First-principles data

wolframite-type ScTaO4 (P2/c) was studied in evGW0 from r2SCAN, where its Eg^dir (evGW₀) equals 6.66 eV.
spinel In2ZnO4 was studied in evGW0 from r2SCAN, where its Eg^dir (evGW₀) equals 3.53 eV.
CrSrO4 (No. 14) was studied in evGW0 from r2SCAN, where its Eg^dir (evGW₀) equals 5.86 eV.
IrPtP4 (P21/c) was studied in evGW0 from r2SCAN, where its Eg^dir (evGW₀) equals 1.32 eV.
Within evGW0 from r2SCAN, Ga5Sc3O12 (No. 230) is found to have an Eg^dir (evGW₀) of 6.71 eV.